Task: estimate the r2SCAN+rVV10 result for Cs₂ReCl₅F (I4mm, #107).
Answer: volume of the unit cell 510.8 Å³ and number of atoms in the cell 18

Q: What does DFT-PBEsol give for Hf₃Cu₅ (P4/mmm, #123)?
A: The unit cell volume is 119.9 Å³, the number of atoms in the cell is 8 and the volume per atom is 14.99 Å³.

Task: estimate the DFT (r2SCAN) result for Zn₂STe (R3m, #160).
Answer: cell volume V (hexagonal axes) 287.6 Å³ and number of formula units Z 3

Q: What does hybrid DFT (HSE06) give for Pt₂Tl₃ (P-3m1, #164)?
A: The volume of the conventional unit cell is 110.8 Å³ and the number of formula units Z is 1.

Task: estimate the SevenNet-l3i5+D3(BJ) (machine-learned potential) result for La4ZnAs4O (P-43m).
Answer: unit-cell volume (Z = 1) 247.0 Å³

Q: What does DFT-PBEsol give for In₄AlPAs₄ (Imm2, #44)?
A: The unit-cell volume is 528.9 Å³, the number of atoms in the cell is 20 and the volume per atom is 26.45 Å³.

Task: estimate the hybrid DFT (HSE06) result for MgSi₁₀C₁₀ (R3m, #160).
Answer: unit cell volume (hexagonal axes) 662.1 Å³, number of formula units Z 3 and volume per atom 10.51 Å³

Task: estimate the WC result for SrCu₂P₂O₆ (I4/mcm, #140).
Answer: unit cell volume (44 atoms) 592.4 Å³